Calculated properties

| Compound | Symmetry | Functional | Result |
|---|---|---|---|
| Hf$_2$CSn | R3m, No. 160 | vdW-DF3-opt1 | volume of the conventional unit cell (hexagonal axes, 12 atoms) 204.9 Å³; volume per atom 17.07 Å³ |
| LiAlBiNbO$_6$ | Pm, No. 6 | DFT-PBEsol | volume of the conventional unit cell (Z = 1) 117.6 Å³ |
| PtZn3 | Pmm2 | HSE12s | volume of the conventional unit cell 58.01 Å³; number of formula units Z 1 |
| In$_4$PO$_4$I | C2/m, No. 12 | DFT-PBEsol | volume of the conventional unit cell (20 atoms) 376.8 Å³ |